Calculated properties

Ga9Pd2Mg3 (space group Immm)
functional: r²SCAN
interband ε2 (3 eV): 18
interband ε2 (5 eV): 6.0

Bi5YLa4 (space group I4/m)
functional: r2SCAN+rVV10
interband ε2 (3 eV): 13
interband ε2 (5 eV): 10

Sr2Ir3AgSb4 (space group P-4m2)
functional: r²SCAN
interband ε2 (0.5 eV): 62
interband ε2 (0.75 eV): 44
interband ε2 (1 eV): 27
interband ε2 (1.25 eV): 20
interband ε2 (1.5 eV): 16
interband ε2 (2 eV): 8.1

AlPd6Sr2As (space group R-3m)
functional: r²SCAN
interband ε2 (3 eV): 9.6
interband ε2 (5 eV): 4.7

Mg6Cu2Zn (space group Immm)
functional: r²SCAN
interband ε2 (3 eV): 4.3
interband ε2 (5 eV): 1.8

Bi4CuLa2 (space group P-4m2)
functional: r2SCAN+rVV10
interband ε2 (3 eV): 15
interband ε2 (5 eV): 8.2

Al2MnMo (space group P4mm)
functional: r²SCAN
interband ε2 (0.5 eV): 4.1
interband ε2 (0.75 eV): 4.6
interband ε2 (1 eV): 9.5
interband ε2 (1.25 eV): 22
interband ε2 (1.5 eV): 28
interband ε2 (2 eV): 30

Sn3RhY (space group I4mm)
functional: r²SCAN
interband ε2 (3 eV): 16
interband ε2 (5 eV): 8.4

Mg2Sr3As4 (space group C2/m)
functional: r2SCAN+rVV10
interband ε2 (0.5 eV): 0.83
interband ε2 (0.75 eV): 0.58
interband ε2 (1 eV): 0.60
interband ε2 (1.25 eV): 0.70
interband ε2 (1.5 eV): 1.0
interband ε2 (2 eV): 1.7

Al3Ni4Li (space group P4/mmm)
functional: r²SCAN
interband ε2 (3 eV): 11
interband ε2 (5 eV): 8.1

Y3AgAl8 (space group R3m)
functional: r²SCAN
interband ε2 (3 eV): 16
interband ε2 (5 eV): 6.3

SnY2N (space group R-3m)
functional: r²SCAN
interband ε2 (3 eV): 9.0
interband ε2 (5 eV): 5.5

terbium monotelluride (space group Fm-3m)
functional: r2SCAN+rVV10
interband ε2 (3 eV): 2.2
interband ε2 (5 eV): 9.3

V5Sb (space group Cmmm)
functional: r²SCAN
interband ε2 (3 eV): 25
interband ε2 (5 eV): 8.9

Ga3PdMg2 (space group Pmm2)
functional: r²SCAN
interband ε2 (3 eV): 13
interband ε2 (5 eV): 4.9

CoTa4B (space group P4/mcc)
functional: r²SCAN
interband ε2 (3 eV): 20
interband ε2 (5 eV): 12